Calculated properties

- CaTa₂O₆ (P4/mmm): LDA unit cell volume (Z = 1) 117.6 Å³
- Y2Au2Bi (P4/mbm): PBEsol unit cell volume 237.6 Å³, number of atoms in the cell 10